Computed values

Q: What does DFT (r2SCAN) give for rock-salt CaTe (Fm-3m)?
A: The Hill-averaged shear modulus GH is 26.44 GPa, the isotropic Young's modulus in the Voigt–Reuss–Hill (VRH) scheme is 65.06 GPa, the elastic stiffness c11 is 91.02 GPa, the elastic stiffness c12 is 14.85 GPa, the elastic stiffness c44 is 20.63 GPa and the frequency of the highest optical mode at Γ in the computed cell is 169.1 1/cm.

Task: estimate the PET-MAD-S 1.6 (machine-learned potential) result for Ga5AlN2As4 (P3m1).
Answer: Hill-averaged shear modulus GH 42.10 GPa, isotropic Young's modulus in the Voigt–Reuss–Hill (VRH) scheme 108.4 GPa, elastic stiffness c11 133.3 GPa, elastic stiffness c12 67.42 GPa, elastic stiffness c13 43.77 GPa and elastic stiffness c33 192.4 GPa